crystal & symmetry & case & method & remark & result \\
\hline
Re (0001)/BaO-terminated BaSnO$_3$ (001) interface & - & - & r2SCAN+rVV10 with HSE06 band edges & the interface didn't stay intact & electron barrier -0.94 eV \\
hexagonal CuGa$_3$Mg$_3$Pd$_2$ & P$\bar{6}$2m, No. 189 & - & PET-OMat-S (machine-learned potential) & - & formation energy -0.45 eV/atom \\
3C-CSi & F$\bar{4}$3m, No. 216 & holes in the valence band & r2SCAN + spin-orbit coupling & - & Seebeck coefficient at 300 K (doping 1e+18 per cm³) 636 μV/K; Seebeck coefficient at 300 K (doping 1e+19 per cm³) 438 μV/K; Seebeck coefficient at 300 K (doping 1e+20 per cm³) 244 μV/K; Seebeck coefficient at 300 K (doping 1e+21 per cm³) 78 μV/K \\
a-Sb$_{0.17}$Te$_{0.47}$Se$_{0.36}$ & - & - & r2SCAN+rVV10 & a learned potential made the glass; this method failed its lab check; its conductivities tend to be low & Allen-Feldman thermal conductivity (100 K) 0.142 W/(m K); Allen-Feldman thermal conductivity (150 K) 0.148 W/(m K); Allen-Feldman thermal conductivity (200 K) 0.150 W/(m K); Allen-Feldman thermal conductivity (250 K) 0.151 W/(m K); Allen-Feldman thermal conductivity (400 K) 0.152 W/(m K); Allen-Feldman thermal conductivity (500 K) 0.152 W/(m K) \\
hexagonal AsErPt & P6$_3$/mmc, No. 194 & - & r²SCAN & - & interband ε2 (0.5 eV) 9.9; interband ε2 (0.75 eV) 36; interband ε2 (1 eV) 25; interband ε2 (1.25 eV) 18; interband ε2 (1.5 eV) 19; interband ε2 (2 eV) 14 \\
hexagonal Ca$_3$CrN$_3$ & P6$_3$/m, No. 176 & - & r²SCAN & - & states at the Fermi level 0.28 per eV per atom \\
orthorhombic B$_4$PtRh$_4$Sr$_2$ & Fmmm, No. 69 & - & r²SCAN & - & quadrupole coupling size (B) 0.596 MHz; highest NQR line (B) 0.313 MHz \\
Ni$_3$Se$_2$ (10$\bar{1}$1) (R32)/Ba$_2$PCl (10$\bar{1}$4) (R$\bar{3}$m) interface & - & - & r2SCAN+rVV10 & this method failed a lab check: work of separation & work of separation 1.01 J/m² \\